crystal, symmetry, system, method, remark, result
Al4N3P, P-43m, -, PET-OMAD-S (machine-learned potential), -, E_f -0.98 eV/atom
RbLuO2, R-3m, oxygen vacancy, DD-RSH-CAM, further charges may be stable, double donor level (+2/+1) above E_v 3.52 eV; double donor level (+2/+1) below E_c 3.19 eV; donor level (+1/0) above E_v 4.99 eV; donor level (+1/0) below E_c 1.71 eV
Mg2Rh5SnP2, P4/mbm, -, DFT-r2SCAN, -, V_zz(P) -3.61 ×10²¹ V/m²; η_Q(P) 0.38
Y4Zr3O12, P-1, -, DFT-r2SCAN, -, Y root mean square displacement (1D RMSD) at 298 K 0.063 Å; Zr root mean square displacement (1D RMSD) at 298 K 0.060 Å; O root mean square displacement (1D RMSD) at 298 K 0.077 Å
Ti2NbTl, P4/mmm, -, DFT-r2SCAN, -, calculated E_gap 0.00 eV
NbW4S9Te, R3m, -, rev-vdW-DF2, -, volume 18.7 A^3/atom
β-Al0.25In0.25Ga1.5O3/β-(AlxGa1−x)2O3 (x = 0.125) heterojunction on a (001) β-Al0.25In0.25Ga1.5O3 substrate, -, -, a dielectric-dependent hybrid + SOC, this method failed a lab check: barrier for holes, valence-band offset (β-Al0.25In0.25Ga1.5O3 minus β-Al0.25Ga1.75O3) -0.030 eV
CdSn2Se3, I4/mmm, -, MACE-MPA-0 (machine-learned potential), -, lowest optical-branch frequency at the BZ center (negative for an imaginary mode) 22.43 cm-1
monolayer MoTeSe stacked on monolayer WSeTe, -, -, r2SCAN+rVV10, -, interlayer adhesion energy 17.84 meV/Å²; interlayer distance 3.705 Å; interface dipole 0.145 eV
Ti3OsIr, I4mm, no spin, DFT-r2SCAN, -, theoretical density 11.66 g cm⁻³; energy of cohesion 6.63 eV/atom; density of states at the Fermi energy 0.33 per eV per atom
Ho5NiSb2, Pnma, -, r2SCAN+rVV10, -, electronic DOS at the Fermi energy 0.49 per eV per atom
Pnma GeSe (100) grown on Aea2 Si2CN4 (100), -, -, r2SCAN+rVV10 with HSE06 band edges, -, valence-band offset (GeSe minus Si2CN4) 2.34 eV; conduction-band offset (GeSe minus Si2CN4) -2.10 eV